Calculated properties

Rh₄GaAs (space group Pmc2₁) was studied in r²SCAN, where its cell volume (12 atoms) equals 167.8 Å³ and its volume per atom equals 13.98 Å³.